formula  space group  method  remark  result
In4AlSbAs4  Cm  SevenNet-l3i5 (machine-learned potential)  -  conventional cell volume 594.0 Å³; number of formula units Z 2; volume per atom 29.70 Å³
AuNiPdZn  #47  HSE06  doubtful: the cell isn't fully relaxed  unit-cell volume (4 atoms) 58.32 Å³
BrPTa  #164  PBE+D3(BJ)  -  unit-cell volume 227.5 Å³; number of formula units Z 4; volume per atom 18.96 Å³
CdS<sub>5</sub>SeZn<sub>5</sub>  #156  PBEsol  -  unit-cell volume (Z = 1) 247.7 Å³